Calculated properties

At the r2SCAN level, Ba$_4$AuO (P2$_1$/m) shows an elastic stiffness C44 of 10.0 GPa, an elastic stiffness C55 of 8.9 GPa, an elastic stiffness C66 of 10.5 GPa, an elastic stiffness C15 of -4.3 GPa, an elastic stiffness C25 of 2.8 GPa and an elastic stiffness C35 of -3.6 GPa.

At the r2SCAN level, FeRu$_6$Ga$_5$ (Cmmm) shows an elastic stiffness C44 of 130 GPa, an elastic stiffness C55 of 134 GPa and an elastic stiffness C66 of 82.0 GPa.